First-principles data

crystal, symmetry, system, functional, remark, result
BaBi₂O₅, "Cmcm, #63", -, r2SCAN+SOC, "The undoped crystal's own electrons and holes change the coefficient by 10 μV/K or more up to 10²⁰ per cm³ at 300 K, up to 10²¹ at 600 K and up to 10²¹ at 900 K, and the second set's often at heavier doping and lower temperature too. Those values, of which some even have their sign reversed, hang on the overlap, and on giving electrons and holes the same relaxation time. r2SCAN can close a real gap. HSE06 gives these bands no gap", "conductivity-to-relaxation-time ratio (undoped, c direction, 300 K) 15 ×10¹⁸ per Ω m s; conductivity-to-relaxation-time ratio (undoped, c direction, 600 K) 26 ×10¹⁸ per Ω m s; conductivity-to-relaxation-time ratio (undoped, c direction, 900 K) 37 ×10¹⁸ per Ω m s"
LiRuO₂, "Pnnm, #58", -, r2SCAN, -, Ru 4d PDOS at EF (states/eV/Ru atom) 1.08; O 2p PDOS at EF (states/eV/O atom) 0.21
AgTa3S6, P63/mcm, -, r2SCAN, -, free-carrier plasma energy without interband screening 2.71 eV; smallest eigenvalue of the unscreened plasma frequency tensor 0.84 eV; energy of the lowest plasmon mode 1.07 eV; transparency window width above the plasmon energy 0.88 eV; solar-weighted absorptance of an optically thick sample 70 %; fraction of daylight transmitted by a 10-nm-thick film 65 %
CaLaAg3, Cmcm, -, r2SCAN, -, real part of the dielectric function at 633 nm -9.1; imaginary part of the dielectric constant at a wavelength of 633 nm 8.6
Ti2V3C5, C2/m, -, isotropic Eliashberg theory in r2SCAN, -, isotropic Migdal–Eliashberg critical temperature 6.3 K
Mg₄Rh₂In₅, "P2/m, #10", -, r2SCAN, "metallic, and in good metals electrons carry most of the heat", B/G ratio 2.86; longitudinal sound velocity 3.64 km/s; transverse sound velocity 1.78 km/s; average sound velocity 2.00 km/s; T_Debye 217 K; minimal lattice thermal conductivity (k_min) 0.53 W/m-K
Pt₄GaAl, "Cmcm, #63", -, r2SCAN, -, free-carrier plasma energy without interband screening 3.64 eV; smallest eigenvalue of the unscreened plasma frequency tensor 3.18 eV; energy of the lowest plasmon mode 18.70 eV; solar-weighted absorptance of an optically thick sample 40 %; fraction of daylight transmitted by a 10-nm-thick film 20 %; spectral extent of optical hyperbolicity 0.00 eV
MgPt₄Ga₂Al, "R-3m, #166", -, r2SCAN, -, DOS(EF) 0.22 per eV per atom
BaCaMg6, Amm2, -, r2SCAN, -, CIELAB lightness L* 89; CIELAB a* -1; b* (CIELAB color) 5; C* 5
C4H6O6, P21, -, r2SCAN+rVV10, -, bulk modulus K 25 GPa
Ti₂NbAl₃, "P-6m2, #187", -, PBEsol, -, calculated energy band gap 0.00 eV
Li₂SrTiS₄, "I-42m, #121", -, r2SCAN, -, calculated minimum direct band gap 2.18 eV
R-3c GaBO3(10-14) on P21/c CaTiSiO5(100), -, -, r2SCAN+rVV10, -, separation work 1.11 J/m²; shortest nearest-neighbour distance across the interface 1.93 Å; interfacial dipole 1.32 eV
56.1SnO2-25.9In2O3-18Ga2O3 glass (mol%), -, -, r2SCAN+rVV10, a learned potential made the glass, gravimetric density 6.391 g cm⁻³; Young modulus 118 GPa; mean cation coordination number 5.50; average bond length d_avg 2.063 Å; formation energy per atom (E_form) -1.82 eV atom⁻¹
LaCrTeO₆(10-10), "P-31c, #163", "terminated by Cr (out of CrTe), with a half layer of O, a half layer of O, Te (out of CrTe) and La₂O₄ beneath, from the bulk band edges", r2SCAN+U, -, surface EA 2.60 eV
La₂ZrIrP₂O₂, "P-4m2, #115", -, r2SCAN, -, atomic volume 18.8 Å^3/atom
Li₄Ca₂MgSi₂N₆, "C2/m, #12", Va_Si defect, r2SCAN with HSE06 band edges, -, number of singly occupied orbitals in the +2 charge state 0.00; number of singly occupied orbitals in the +1 charge state 1; number of singly occupied orbitals in the 0 charge state 0.00; number of singly occupied orbitals in the -3 charge state 1; number of singly occupied orbitals in the -4 charge state 0.00
film of ZrGe₂(010) [Cmcm] on Cu₂GeSe₃(010) [Cc], -, -, r2SCAN+rVV10 with HSE06 band edges, this method failed a lab check: a barrier's change between two metals on one substrate, Ec − EF at the interface -0.02 eV; EF − Ev at the interface 0.51 eV
TeO3, Pnna, at 300 K, r2SCAN, -, median heat-carrier MFP 130 nm; median vg (heat carriers) 3.0 km/s; median phonon scattering time for heat-carrying modes 39 ps
Cs₂HfCl₄Br₂(100), "C2/m, #12", 6.4 Å thick, PBEsol, -, surface energy γ 0.10 J/m²
MnTcF₆, "Fm-3m, #225", alternating spin-up and spin-down (111) planes, TASK, "doubtful: a missing or small moment may come from starting with too little spin, or none", electronic DOS in a window of about ±0.4 eV centered on the Fermi energy 1.041 states/eV per atom
chromium tritelluride, "P2₁/m, #11", -, rev-vdW-DF2, -, volumetric mass density 6.872 g cm⁻³; mean nearest-neighbour distance 2.733 Å; unit cell dimension a 6.161 Å; unit cell dimension b 3.640 Å; unit-cell edge length c 9.791 Å; angle between the a and c axes of the conventional cell 106.9 degrees
C₁₃H₁₅NO, "P-1, #2", -, r2SCAN+rVV10, -, "electron effective mass for density of states calculations 3.1 m₀; Nc at 300 K 1.4e+20 cm⁻³; energy separation between the two lowest conduction bands 0.16 eV; effective mass (holes) 8.8 m₀; m*_DOS,h 10 m₀; NV (300 K) 8.1e+20 cm⁻³"
Y3Te2S2, C2/m, -, r2SCAN+rVV10, -, mean atoms-in-molecules (AIM) basin volume for Y 15.6 Å^3; mean atoms-in-molecules (AIM) basin volume for Te 43.1 Å^3; mean atoms-in-molecules (AIM) basin volume for S 30.1 Å^3
TeSe2, C2, "neutral Te vacancy, 24-atom cell", LMBJ, -, calculated largest eigenvalue gap in the neighborhood of the Fermi level 0.638 eV; calculated highest occupied to lowest unoccupied eigenvalue gap 0.000 eV
Os(0001) on Ti-ended PbTiO3(100) (tetragonal perovskite structure), -, -, r2SCAN+rVV10 with HSE06 band edges, -, Ec − EF at the interface 0.618 eV
palladium dioxide, "Pnnm, #58", -, r2SCAN+SOC, "The undoped crystal's own electrons and holes change the coefficient by 10 μV/K or more up to 10²⁰ per cm³ at 600 K and up to 10²¹ at 900 K, and the second set's often at heavier doping and lower temperature too. Those values, of which some even have their sign reversed, hang on the gap, and on giving electrons and holes the same relaxation time. r2SCAN usually makes a gap too narrow. HSE06 gives these bands a gap of 1.41 eV", intrinsic a-axis thermopower at 300 K -34 uV/K; intrinsic a-axis thermopower at 600 K -109 uV/K; intrinsic a-axis thermopower at 900 K -129 uV/K; Seebeck coefficient along b at zero doping and T = 300 K 267 uV/K; Seebeck coefficient along b at zero doping and T = 600 K 41 uV/K; Seebeck coefficient along b at zero doping and T = 900 K -17 uV/K
PbBi8Sb4As3, R3m, -, r2SCAN+rVV10, -, bulk modulus K 38 GPa
YCu₂Zn₁₀, "Fmmm, #69", -, r2SCAN, -, DOS(EF) 0.31 per eV per atom
AgAuIn₂O₄, "P-6m2, #187", "Ag_In defect, host decomposition products as atomic reservoirs", r2SCAN with HSE06 band edges, further charges may be stable, E_form at the VBM (q = -1) 1.14 eV; E_form at the VBM (q = -2) 2.48 eV
CsYCdSe₃, "Cmcm, #63", "Va_Se defect, 8f (0, 0.38, 0.54)", DD-RSH-CAM, further charges may be stable, trap level Et − Ev (+/2+) 1.52 eV; trap depth Ec − Et (+/2+) 2.26 eV; trap level Et − Ev (0/+) 1.73 eV; trap depth Ec − Et (0/+) 2.05 eV
BaIr₂Ge₂, "I4/mmm, #139", -, r2SCAN, -, "abs. cross section per particle volume (small sphere in water, 400–700 nm) 17 μm²/μm³; abs. cross section per particle volume (small sphere in water, 700–1350 nm) 5.3 μm²/μm³"